DFT results

formula & space group & method & result \\
\hline
orthorhombic Ti₂VPt₅ & Ibam & DFT-r2SCAN & field gradient Vzz (Ti) -0.97 ×10²¹ V/m²; field gradient's asymmetry (Ti) 0.63; quadrupole coupling size (Ti) 5.82 MHz; highest NQR line (Ti) 1.19 MHz; field gradient Vzz (V) -1.56 ×10²¹ V/m² \\
tetragonal Ti₂Fe₂IrPdAl₂ & P4̄m2 & DFT-r2SCAN & field gradient Vzz (Ti) -1.44 ×10²¹ V/m²; field gradient's asymmetry (Ti) 0.97; quadrupole coupling size (Ti) 8.57 MHz; highest NQR line (Ti) 1.65 MHz; field gradient Vzz (Pd) 0.90 ×10²¹ V/m²; field gradient's asymmetry (Pd) 0.54 \\